GGA-PBEsol predicts that Rh on H on 2-plane AlP on GaP(110) has a log10 of the density of mid-gap states of 13.32 per eV and cm² and a work of separation of 2.39 J/m².
GGA-PBEsol predicts that Ti/AlP(3 ML)/GaP(110) has a log10 of the density of mid-gap states of 13.07 per eV and cm² and a work of separation of 2.35 J/m².